Calculated properties

When SnHgAg2TeS3 in P1 (temperature: 600, bands: hse06, carriers: holes, doping: 19) is calculated with phonons at Γ and the response to a field (r2SCAN), the static dielectric constant used in AMSET is 15.1 and the effective energy of the polar optical phonons is 16 meV. When GeSbTe in P3m1 (temperature: 300, bands: hse06, carriers: electrons, doping: 19) is calculated with phonons at Γ and the response to a field (r2SCAN+rVV10), the static dielectric constant used in AMSET is 66.3 and the effective energy of the polar optical phonons is 16 meV.